{"formula": "ErCu3Fe4O12", "sg": "Im-3", "xc": "DFT (r2SCAN)", "AFM transition temperature TN with 4f local moments omitted [K]": 611, "mean-field transition temperature TMF without 4f moments [K]": 848, "Curie–Weiss temperature excluding 4f moments [K]": -888, "spin-wave bandwidth [meV]": 101, "maximum spin-wave velocity [km s⁻¹]": 31}